formula	symmetry	theory	result
AuHfTiO<sub>5</sub>	P-1	r2SCAN+U	unit cell volume 410.6 Å³; number of formula units Z 4; volume per atom 12.83 Å³
cristobalite-like GeSe<sub>2</sub>	I-42d	PBEsol	unit cell volume (Z = 4) 319.2 Å³; volume per atom 26.60 Å³
cubic PbZrO<sub>3</sub>	-	PBEsol	unit cell volume (Z = 1) 70.76 Å³
RuIr	P-6m2	PBEsol	unit cell volume 27.40 Å³; number of formula units Z 1; volume per atom 13.70 Å³
NbS<sub>2</sub>	R-3m	rVV10	unit cell volume (hexagonal axes) 183.5 Å³; number of atoms in the cell 9
Nb<sub>5</sub>Ga<sub>2</sub>C<sub>3</sub>	R-3m	SG4	unit cell volume (hexagonal axes) 404.5 Å³; number of formula units Z 3
CsK<sub>3</sub>HgS<sub>2</sub>	P3m1	r2SCAN	unit cell volume 282.7 Å³; number of atoms in the cell 7
Y<sub>3</sub>Ga<sub>3</sub>Al	C2/m	r2SCAN	unit cell volume (Z = 4) 625.2 Å³
wurtzite ZnTe	P6<sub>3</sub>mc	LDA	unit cell volume (Z = 2) 109.4 Å³; volume per atom 27.34 Å³
Ca<sub>2</sub>CdZnTe<sub>2</sub>Se<sub>2</sub>	Pmm2	r2SCAN+SOC	unit cell volume 269.9 Å³; number of formula units Z 1; volume per atom 33.73 Å³
CaTiIrAl	F-43m	PBEsol	unit cell volume (Z = 4) 263.4 Å³; volume per atom 16.47 Å³
Li3InSn2	Cmcm	r2SCAN+rVV10	unit cell volume (24 atoms) 512.2 Å³